Calculated properties

Compound & Symmetry & Method & Result \\
\hline
tetragonal Zn2NbTi5 & I4/mmm & r2SCAN & intraband plasma frequency 3.33 eV; root mean square (RMS) electron velocity on the Fermi surface 2.56 ×10⁵ m/s; ρ0λ product 12.3 ×10⁻¹⁶ Ω m²; smallest intraband plasma frequency 2.34 eV; max. plasma freq. 3.73 eV; resistivity–mean free path product along the best axis 9.96 ×10⁻¹⁶ Ω m² \\
tetragonal SnCoLa2Ca & P4/mmm & r2SCAN & intraband plasma frequency 3.13 eV; root mean square (RMS) electron velocity on the Fermi surface 4.58 ×10⁵ m/s; ρ0λ product 24.4 ×10⁻¹⁶ Ω m²; smallest intraband plasma frequency 1.86 eV; max. plasma freq. 3.60 eV; resistivity–mean free path product along the best axis 18.7 ×10⁻¹⁶ Ω m² \\
orthorhombic Bi2Pd8P & Immm & r2SCAN & intraband plasma frequency 4.08 eV; root mean square (RMS) electron velocity on the Fermi surface 5.44 ×10⁵ m/s; ρ0λ product 16.9 ×10⁻¹⁶ Ω m²; smallest intraband plasma frequency 2.49 eV; max. plasma freq. 5.50 eV; resistivity–mean free path product along the best axis 9.62 ×10⁻¹⁶ Ω m² \\
trigonal In2Zn2Ag4Mg3 & P-3m1 & r2SCAN & intraband plasma frequency 6.24 eV; root mean square (RMS) electron velocity on the Fermi surface 11.1 ×10⁵ m/s; ρ0λ product 14.9 ×10⁻¹⁶ Ω m²; smallest intraband plasma frequency 5.58 eV; max. plasma freq. 6.54 eV; resistivity–mean free path product along the best axis 14.0 ×10⁻¹⁶ Ω m² \\
ScMnRh2 & Fm-3m & r2SCAN & intraband plasma frequency 4.31 eV; root mean square (RMS) electron velocity on the Fermi surface 4.21 ×10⁵ m/s; ρ0λ product 14.2 ×10⁻¹⁶ Ω m²; transport spin polarisation -39 % \\
tetragonal Pd3Rh & I4/mmm & r2SCAN & intraband plasma frequency 6.04 eV; root mean square (RMS) electron velocity on the Fermi surface 5.08 ×10⁵ m/s; ρ0λ product 8.05 ×10⁻¹⁶ Ω m²; smallest intraband plasma frequency 5.17 eV; max. plasma freq. 6.43 eV; resistivity–mean free path product along the best axis 7.21 ×10⁻¹⁶ Ω m² \\
tetragonal PdRh4Ca2As3 & P-4m2 & r2SCAN & intraband plasma frequency 3.03 eV; root mean square (RMS) electron velocity on the Fermi surface 2.96 ×10⁵ m/s; ρ0λ product 17.0 ×10⁻¹⁶ Ω m²; smallest intraband plasma frequency 2.26 eV; max. plasma freq. 3.35 eV; resistivity–mean free path product along the best axis 14.1 ×10⁻¹⁶ Ω m² \\
trigonal AlTaZrC & P-3m1 & r2SCAN & intraband plasma frequency 3.34 eV; root mean square (RMS) electron velocity on the Fermi surface 4.56 ×10⁵ m/s; ρ0λ product 21.6 ×10⁻¹⁶ Ω m²; smallest intraband plasma frequency 2.34 eV; max. plasma freq. 3.74 eV; resistivity–mean free path product along the best axis 17.4 ×10⁻¹⁶ Ω m² \\
orthorhombic Ga9Co3Nd2 & Cmcm & r2SCAN & intraband plasma frequency 2.70 eV; root mean square (RMS) electron velocity on the Fermi surface 3.35 ×10⁵ m/s; ρ0λ product 24.2 ×10⁻¹⁶ Ω m²; smallest intraband plasma frequency 2.12 eV; max. plasma freq. 2.98 eV; resistivity–mean free path product along the best axis 19.9 ×10⁻¹⁶ Ω m² \\
tetragonal GaZn2La3 & P4/mmm & r2SCAN & intraband plasma frequency 3.84 eV; root mean square (RMS) electron velocity on the Fermi surface 3.91 ×10⁵ m/s; ρ0λ product 15.3 ×10⁻¹⁶ Ω m²; smallest intraband plasma frequency 3.82 eV; max. plasma freq. 3.89 eV; resistivity–mean free path product along the best axis 14.7 ×10⁻¹⁶ Ω m² \\
tetragonal Zn5LaSr4 & P4/mmm & r2SCAN & intraband plasma frequency 3.98 eV; root mean square (RMS) electron velocity on the Fermi surface 5.15 ×10⁵ m/s; ρ0λ product 17.1 ×10⁻¹⁶ Ω m²; smallest intraband plasma frequency 3.24 eV; max. plasma freq. 4.30 eV; resistivity–mean free path product along the best axis 14.7 ×10⁻¹⁶ Ω m² \\
tetragonal Al4AuPd3Y2 & P-4m2 & r2SCAN & intraband plasma frequency 5.19 eV; root mean square (RMS) electron velocity on the Fermi surface 5.66 ×10⁵ m/s; ρ0λ product 10.9 ×10⁻¹⁶ Ω m²; smallest intraband plasma frequency 4.30 eV; max. plasma freq. 5.59 eV; resistivity–mean free path product along the best axis 9.38 ×10⁻¹⁶ Ω m² \\